{"formula": "Ni6PdPt5", "sg": "Immm", "xc": "DFT-r2SCAN", "net magnetic moment μ [μB per atom]": 0.6}
{"formula": "Al3RhS6", "sg": "R-3", "xc": "DFT-r2SCAN", "shear modulus of elasticity [GPa]": 54.5, "tensile modulus [GPa]": 135, "negative ratio of transverse to axial strain": 0.24, "density [g/cc]": 3.57, "K [GPa]": 86.8, "universal elastic anisotropy index": 0.29}
{"formula": "Ba2Bi2OSe4", "sg": "P21/m", "xc": "DFT-r2SCAN", "theoretical bandgap energy [eV]": 1.0}
{"formula": "In2TeSe2", "sg": "I41md", "xc": "GW (G0W0 from r²SCAN)", "theoretical Eg (direct) [eV]": 2.65, "VBM quasiparticle weight Z": 0.76, "QP weight at the CBM": 0.79, "theoretical band gap in the presence of spin-orbit coupling [eV]": 2.49, "theoretical direct gap Eg,dir with spin-orbit coupling included [eV]": 2.49}
{"formula": "Pt5SiSb", "sg": "P4/mmm", "xc": "DFT-r2SCAN", "average Bader charge of Pt [e]": -0.54, "average Bader charge of Si [e]": 1.73, "average Bader charge of Sb [e]": 0.97}
{"formula": "Rb4AuI2Cl", "sg": "P2/m", "xc": "HSE06+BSE", "lowest direct exciton binding energy [eV]": 1.490}
{"formula": "GeO", "sg": "Pmn21", "xc": "DFT-HSE06", "theoretical bandgap energy [eV]": 1.6}
{"formula": "Ru6Ge2Si", "sg": "P-62m", "xc": "HISS", "theoretical bandgap energy [eV]": 0.0}